PBEsol run on TaRuFeZn (space group F-43m, cubic) (remark: other calculations of this phase find no net moment) finished: total magnetization = 0.67 μB per formula unit
r2SCAN run on Cu2InGaO4 (space group P-3m1) finished: total magnetization = 0.00 μB per formula unit
PBE run on RuAg2 (space group Fm-3m) (remark: another spin order may be lower) finished: total magnetization = 1.90 μB per formula unit
r2SCAN+rVV10 run on AuInTe2 (space group Ibam) finished: total magnetization = 0.00 μB per formula unit
r2SCAN run on Sc4Zr2C5 (space group C2/m, monoclinic) finished: total magnetization = 0.00 μB per formula unit
r2SCAN run on Tc2CoSn3 (space group Cmmm) finished: total magnetization = 0.00 μB per formula unit
PBEsol run on CoGa3 (space group P42/mnm, tetragonal) finished: total magnetization = 0.00 μB per formula unit
r2SCAN run on Sc2HfN3 (space group P-3m1, trigonal) finished: total magnetization = 0.00 μB per formula unit
r2SCAN run on ScMnPt2 (space group I4/mmm, tetragonal) finished: total magnetization = 4.49 μB per formula unit
r2SCAN+rVV10 run on TiO2(CO2)2 (space group P-1, triclinic) finished: total magnetization = 0.00 μB per formula unit
PBEsol run on Li5CoSeO2 (space group P4/mmm, tetragonal) (remark: another spin order may be lower) finished: total magnetization = 2.00 μB per formula unit
PBEsol run on SrCaPbFeO6 (space group F-43m) (remark: another spin order may be lower) finished: total magnetization = 3.46 μB per formula unit
r2SCAN run on Cu2GeSe3 (space group C2, monoclinic) finished: total magnetization = 0.00 μB per formula unit
HSE06 run on MoO3 (space group P63, hexagonal) finished: total magnetization = 0.00 μB per formula unit
r2SCAN run on NaLaTiO4 (space group P4/nmm, tetragonal) finished: total magnetization = 0.00 μB per formula unit
PBE run on Be2NiSiS4 (space group Pmn21, orthorhombic) finished: total magnetization = 0.00 μB per formula unit